Simulation summary

r²SCAN gives orthorhombic Sc$_3$S$_4$ in Cmmm a VLT (10 nm film) of 88 %, a width of the hyperbolic frequency range of 0.11 eV and a ⟨ε$_2$^inter⟩ (800–2500 nm) of 0.32.

r²SCAN+rVV10 gives Na2Sn3I8 in C2/m a mean atomic volume of 39.7 A^3/atom.

r²SCAN gives rhombohedral Mg$_2$PSe in R3m (at 300 K) a phonon frequency below which 50% of the heat is carried for a grain size of 100 nm of 95 1/cm and a phonon frequency below which 90% of the heat is carried for a grain size of 100 nm of 195 1/cm.

G0W0+BSE predicts that TlPbGeO3F in P-6m2 has an exciton binding energy (lowest direct state) of 0.720 eV, a lowest bright exciton energy of 3.869 eV and a BSE refractive index at 589 nm of 2.177.

r²SCAN predicts that tetragonal HfZr$_8$ in I4/mmm has an electric field gradient V$_{zz}$ at Hf of 0.47 ×10²¹ V/m², a η$_Q$(Hf) of 0.00, a Hf NQCC (absolute value) of 38.6 MHz and a frequency of the uppermost Hf NQR line of 8.28 MHz.

BEEF-vdW predicts that cubic MgCo$_6$GaC$_2$ in Fm$\bar{3}$m (+3% uniaxial strain along [111], other dimensions held) has a total magnetic moment per atom of 0.12 Bohr magnetons per atom.

r²SCAN predicts that hexagonal SrPd$_6$As$_4$ in P$\bar{6}$m2 has a reflectivity at 450 nm of 40 %, a reflectivity at 550 nm of 47 %, a reflectivity at 633 nm of 55 % and a reflectivity at 650 nm of 56 %.

r²SCAN+rVV10 with HSE06 band edges gives Ca$_3$BN$_3$(110)/SrCaSn(001) a valence band lineup (Ca$_3$BN$_3$ measured from SrCaSn) of -1.28 eV and a conduction band lineup (Ca$_3$BN$_3$ measured from SrCaSn) of -0.605 eV.

r²SCAN gives Na2RhF5 in Cmcm an electron effective mass for density of states calculations of 5.7 m_0, an electron effective density of states (Nc) at room temperature of 3.4e+20 per cm³, a CB1–CB2 separation of 0.00 eV, an effective mass (holes) of 7.6 m_0, a m$_{dh}$* of 18 m_0 and a N$_v$ at room temperature of 1.9e+21 per cm³.

HSE predicts that tetragonal Zr$_2$Cu$_2$GeSiAs$_2$ in P$\bar{4}$m2 (remark: doubtful: it includes the strain energy of another functional's geometry) has a heat of formation of -0.72 eV per atom.

RPA@r²SCAN predicts that rhombohedral CaZnPH in R$\bar{3}$m (remark: doubtful: it includes the strain energy of another functional's geometry) has a heat of formation of -0.78 eV per atom.

r²SCAN gives orthorhombic Mg$_3$ZnO$_4$ in Pmmm (-3% uniaxial strain along [010]) a mean atomic volume of 9.3 A^3/atom.